Within SOGGA, SSc [P-6m2, hexagonal] is found to have a cell volume V (2 atoms) of 34.61 Å³.